First-principles data

- triclinic Mn(C3H6O)2(SCN)2 in P-1: r2SCAN+rVV10 Vzz(N) -3.08 ×10²¹ V/m², asymmetry parameter η of the N EFG tensor 0.24, magnitude of the N quadrupole coupling constant 1.52 MHz, highest-frequency N NQR line 1.23 MHz, Vzz(Mn) -8.13 ×10²¹ V/m², asymmetry parameter η of the Mn EFG tensor 0.40
- HfNi11P in C2/m: r²SCAN Vzz(Hf) 9.70 ×10²¹ V/m², asymmetry parameter η of the Hf EFG tensor 0.35, magnitude of the Hf quadrupole coupling constant 790 MHz, highest-frequency Hf NQR line 167 MHz, Vzz(P) -4.48 ×10²¹ V/m², asymmetry parameter η of the P EFG tensor 0.42